DFT results

## silicon aluminum oxynitride glass (Si₀.₅₃Al₀.₄₇O₁.₅₈₆N₀.₁₁₉)
r2SCAN+rVV10 results
remark: a learned potential made the glass; this method failed its lab check; its conductivities tend to be low
Allen-Feldman thermal conductivity at 300 K: 1.08 W/(m K)
thermal diffusivity at 300 K: 0.534 mm²/s

## Sn0.233Y0.767Te (Fm-3m), random alloy
r2SCAN+rVV10 results
remark: The cell didn't keep the structure that is given, since its atoms moved up to 1.5 Å from their sites, so its values are those of a distorted form
mean lengths of the given structures bonds (Sn–Te): 3.42 Å
mean lengths of the given structures bonds (Y–Te): 3.13 Å

## Na₂Pd₃S₄ (Fddd, No. 70)
DFT-r2SCAN results
formation energy: -0.7 eV/atom

## In₂SSe₂ (R-3m, No. 166)
DD-r2SCANH with spin-orbit coupling results
excess of the least direct gap over the band gap by DD-r2SCANH: 0.45 eV

## Hf₃Y (P6₃/mmc, No. 194)
DFT-r2SCAN results
unscreened plasma energy of free electrons: 3.29 eV
least unscreened plasma energy over polarisations: 2.80 eV
lowest plasmon: 15.96 eV
sunlight absorbed by an opaque piece: 42 %
daylight through a 10 nm film: 22 %
width of hyperbolic range: 0.00 eV

## Mg₂O₅S (C2/m, No. 12)
DFT-r2SCAN results
bulk modulus: 65 GPa

## In₂IrMg₆ (Immm, No. 71)
DFT-r2SCAN results
absorption of a small sphere in water (400 to 700 nm): 12 μm²/μm³
absorption of a small sphere in water (700 to 1350 nm): 5.6 μm²/μm³

## Pd(001) on Ta2O5(110) (B-type pentoxide structure)
r2SCAN+rVV10 with HSE06 band edges results
electron barrier: 2.27 eV